| Compound | Symmetry | Functional | Result |
|---|---|---|---|
| B4 O12 Sc3 Y1 | P-1 | r2SCAN meta-GGA | mean Bader basin volume (Y) 12.1 Å³; mean Bader basin volume (Sc) 8.5 Å³; mean Bader basin volume (B) 1.5 Å³; mean Bader basin volume (O) 13.8 Å³ |
| B1 La1 Pd1 Pt3 | P6/mmm | r2SCAN meta-GGA | mean Bader basin volume (La) 19.9 Å³; mean Bader basin volume (Pd) 17.7 Å³; mean Bader basin volume (Pt) 18.8 Å³; mean Bader basin volume (B) 6.3 Å³ |
| Ag2 Sb1 Sn1 | C2/m | r2SCAN meta-GGA | mean Bader basin volume (Ag) 20.5 Å³; mean Bader basin volume (Sn) 23.2 Å³; mean Bader basin volume (Sb) 27.2 Å³ |
| Rh2 Sn1 V1 | I4/mmm | r2SCAN meta-GGA | mean Bader basin volume (Rh) 17.5 Å³; mean Bader basin volume (V) 10.2 Å³; mean Bader basin volume (Sn) 15.6 Å³ |
| B2 Er1 Ni2 | C2/c | r2SCAN meta-GGA | mean Bader basin volume (Er) 14.5 Å³; mean Bader basin volume (Ni) 12.8 Å³; mean Bader basin volume (B) 9.4 Å³ |
| CsLaMnS3 | Cmcm | r2SCAN+rVV10 | mean Bader basin volume (Cs) 38.6 Å³; mean Bader basin volume (La) 21.1 Å³; mean Bader basin volume (Mn) 13.7 Å³; mean Bader basin volume (S) 35.0 Å³ |
| Am1 Li1 O2 | Pnma | r2SCAN meta-GGA | mean Bader basin volume (Li) 3.2 Å³; mean Bader basin volume (Am) 18.4 Å³; mean Bader basin volume (O) 16.3 Å³ |
| U2ScB6C3 | P6/mmm | r2SCAN meta-GGA | mean Bader basin volume (U) 17.4 Å³; mean Bader basin volume (Sc) 9.4 Å³; mean Bader basin volume (B) 7.5 Å³; mean Bader basin volume (C) 12.3 Å³ |